Simulation summary

According to LDA, Hf4SiGe3S4 (I-42m) has a volume of the unit cell (24 atoms) of 392.7 Å³ and a volume per atom of 16.36 Å³.
At the GGA-PBE level, In3As2Sb (I-4m2) shows a volume of the unit cell of 381.7 Å³ and a number of atoms in the cell of 12.
According to r²SCAN, PbCuF5 (C2/c) has a volume of the unit cell of 430.4 Å³, a number of atoms in the cell of 28 and a volume per atom of 15.37 Å³.
According to r²SCAN, PdAg2F (P4/mmm) has a volume of the unit cell of 58.36 Å³ and a number of atoms in the cell of 4.